DFT results

Gd3CNF2 (space group P-3m1) | r²SCAN+rVV10 | net moment per formula unit: 21.0 μB
Sr2MnO3F (space group I4mm) | r²SCAN | net moment per formula unit: 0.00 μB
Co2Ag2Cu (space group I4mm) | AM05 (remark: another spin order may be lower) | magnetic moment per formula unit: 3.15 μB
Fe3CoNi2Zn2N2 (space group Fmmm) | r²SCAN (remark: another spin order may be lower) | net moment: 9.06 μB/formula unit
PbSnGeTe3 (space group Cm) | r²SCAN | magnetic moment: 0.00 μB per formula unit
Fe3InGe2 (space group P6/mmm) | r²SCAN | total spin moment per formula unit: 0.00 μB
RuBe2Al (space group Fm-3m) | PBEsol | magnetic moment: 0.00 μB/formula unit
Ti3CrIr2 (space group P4/mmm) | r²SCAN | total magnetization: 0.35 μB per formula unit
Sr2MgPt7P3 (space group I-4m2) | r²SCAN | total magnetic moment: 0.00 μB/formula unit
Fe8Al (space group I4/mmm) | r²SCAN-L | magnetic moment per formula unit: 16.96 μB
Rb3Mg2Br4F7 (space group I4/mmm) | r²SCAN+rVV10 | magnetic moment: 0.00 μB/formula unit
V4CrRu5 (space group P4/mmm) | r²SCAN | total magnetization per formula unit: 1.12 μ_B
CuNiInF6 (space group P4_2nm) | PBE+U (remark: another spin order may be lower) | total magnetic moment: 2.10 μB/formula unit
Fe2Ir3Zn (space group P4/mmm) | PBEsol | total spin moment per formula unit: 3.57 μB
Cu3Mg2TaO6 (space group C2/m) | r²SCAN | net magnetic moment: 0.00 μB per formula unit
Rb6V11O28 (space group Cm) | r²SCAN+U (remark: the magnetic order is undecided) | total magnetization per formula unit: 5.00 μ_B
VFeCoNi (space group Pmmm) | LDA | magnetic moment per formula unit: 1.52 μB
NaMnSb4 (space group Pnma) | PBE (remark: another spin order may be lower) | total spin moment per formula unit: 2.83 μB
Cu4Sc3Te6 (space group C2/m) | r²SCAN+rVV10 | magnetic moment: 0.00 μB per formula unit
LiPrO2 (space group P4/mmm) | r²SCAN (remark: 4f moments left out) | magnetic moment per formula unit: 0.00 μB
YU2S2 (space group R-3m) | r²SCAN (remark: the magnetic order is undecided) | magnetic moment: 0.00 μB/formula unit
Cr5Ge3 (space group I4/mcm) | r²SCAN0 (remark: in its own antiferromagnetic order) | net moment: 0.00 μB/formula unit
FeIrRh3 (space group Cm) | PBEsol (remark: not the ground state) | total spin moment per formula unit: 2.87 μB
CrO(PO4) (space group P4/n) | r²SCAN+U+rVV10 | magnetic moment: 1.00 μB/formula unit
La2HfN2Te2 (space group I4/mmm) | r²SCAN+rVV10 | total magnetization: 0.00 μB per formula unit
MgV2O5 (space group Cmcm) | TASK (remark: other calculations of this phase find no net moment) | net moment per formula unit: 2.0 μB
Rb2SrHgSb2 (space group Pmc2_1) | r²SCAN+rVV10 | net magnetic moment: 0.00 μB per formula unit
YAuCl6 (space group C2) | r²SCAN+rVV10 | net moment: 0.00 μB/formula unit
Cu3NiCl8 (space group C2/m) | r²SCAN+U+rVV10 | magnetic moment: 0.00 μB per formula unit
SrCu2F6 (space group C2/m) | r²SCAN | net moment: 0.00 μB/formula unit
PtI4 (space group C2/c) | rev-vdW-DF2 | magnetic moment: 0.00 μB per formula unit
Zn2GaO2N (space group Cmc2_1) | r²SCAN | net moment per formula unit: 0.00 μB